DFT results

When yttrium hafnium zirconium nitride (Y2HfZrN4) (#10) is calculated with r²SCAN, the volume is 13.0 Å³/atom.